Computed values

Gd3CuO6 [Amm2] by derived from displacements and Berry phases for the dielectric response (r2SCAN+U) → wavenumber of the lowest infrared-active vibration 104 1/cm